Computed values

| compound | space group | system | experiment | functional | remark | theoretical bandgap energy [eV] |
|---|---|---|---|---|---|---|
| C16H16ClNO4 | Cc | - | - | HSE06 hybrid DFT | - | 3.97 |
| Au5KCs4 | No. 123 | - | - | r2SCAN meta-GGA | - | 0.74 |
| In4RhMg3 | No. 139 | - | - | r2SCAN meta-GGA | - | 0.00 |
| NaBO2 (sodium metaborate) | No. 167 | - | - | B3LYP | - | 6.14 |
| Au6CuBa2Ge | No. 166 | - | - | r2SCAN meta-GGA | - | 0.00 |
| half-Heusler SnPtTi | No. 216 | - | - | HSE06 hybrid DFT | - | 1.31 |
| VCrLi2O4 | No. 12 | - | - | HSE06 hybrid DFT | - | 2.57 |
| Sr2HfS4 | Pbam | (100) surface, 18.2 Å film | - | r2SCAN meta-GGA | - | 1.88 |
| YAgOS | R-3m | on the lattice of YAgOSe | - | DSH+SOC | - | 2.34 |
| Cs2CdGe3Se8 | P212121 | - | band gap 2.49 eV (orthorhombic) | B3LYP | it relaxed far from the starting structure | 2.84 |
| SnLa2O2Se3 | No. 62 | - | - | HSE06 hybrid DFT | - | 2.04 |
| TlAlGa4Ni6 | No. 139 | - | - | HSE06 hybrid DFT | - | 0.00 |